Calculations on Na3Cu3SeS2 [Pmmn] with r2SCAN+rVV10 yield a volume of the conventional unit cell of 306.0 Å³ and a number of atoms in the cell of 18.
Calculations on Ba1 F6 S1 [C2] with r²SCAN yield a volume of the conventional unit cell of 241.4 Å³, a number of atoms in the cell of 16 and a volume per atom of 15.09 Å³.
With SevenNet-0 (machine-learned potential), we obtain for Ag1 Na3 O12 Sb2 Ta2 [R3] a volume of the conventional unit cell (hexagonal axes) of 728.5 Å³, a number of atoms in the cell of 60 and a volume per atom of 12.14 Å³.
With r²SCAN, we obtain for Al3 Ge1 Y2 [Pmm2] a volume of the conventional unit cell (Z = 1) of 128.5 Å³.
With optB86b-vdW, we obtain for Cl2 Nb1 Se2 Ta1 [Pmn2$_{1}$] a volume of the conventional unit cell of 250.9 Å³, a number of formula units Z of 2 and a volume per atom of 20.91 Å³.
Calculations on Cl4 Cs2 F2 Se1 [I4/mmm] with r²SCAN yield a volume of the conventional unit cell (18 atoms) of 523.1 Å³.
With AM05, we obtain for BaPbSn2O6 [Amm2] a volume of the conventional unit cell of 279.1 Å³ and a number of formula units Z of 2.
Calculations on CsCuBeS2 [Cmme] with r²SCAN yield a volume of the conventional unit cell of 449.4 Å³ and a number of formula units Z of 4.
With r²SCAN, we obtain for Cu2 Ga2 S1 Te3 [P1] a volume of the conventional unit cell of 199.3 Å³ and a number of formula units Z of 1.
With DFT-LDA, we obtain for Al1 B1 N2 [Pmn2$_{1}$] a volume of the conventional unit cell of 62.32 Å³ and a number of formula units Z of 2.
Calculations on Nb4TiC3 [P63/mmc] with r²SCAN yield a volume of the conventional unit cell of 212.7 Å³ and a number of atoms in the cell of 16.
With B3LYP, we obtain for Bi2 O6 Sr1 [P$\bar{3}$1m] a volume of the conventional unit cell of 148.1 Å³ and a number of formula units Z of 1.
With r²SCAN, we obtain for Cs3As2F9 [P-3m1] a volume of the conventional unit cell of 297.8 Å³ and a number of atoms in the cell of 14.
Calculations on B3 Si2 Ti5 [C2/m] with r²SCAN yield a volume of the conventional unit cell of 268.8 Å³, a number of formula units Z of 2 and a volume per atom of 13.44 Å³.
With PET-OMat-S (machine-learned potential), we obtain for Hf2 In1 Mn1 [P4/mmm] a volume of the conventional unit cell of 75.63 Å³ and a number of formula units Z of 1.
With r2SCAN+rVV10, we obtain for Na4 O5 Te1 [P$\bar{1}$] a volume of the conventional unit cell (Z = 2) of 237.0 Å³ and a volume per atom of 11.85 Å³.